Crystal & Symmetry & Theory & Result \\
\hline
Sc3NbP4 & Pm-3m & r2SCAN & unit-cell volume 142.9 Å³; number of atoms in the cell 8 \\
Hg3Cd2S5 & R-3m & PBEsol & unit-cell volume (hexagonal axes) 606.0 Å³; number of formula units Z 3 \\
TiCo5 & F-43m & PBEsol & unit-cell volume 272.0 Å³; number of atoms in the cell 24 \\
NbMo2Se4Te2 & P-6m2 & LDA & unit-cell volume (Z = 1) 199.7 Å³; volume per atom 22.19 Å³ \\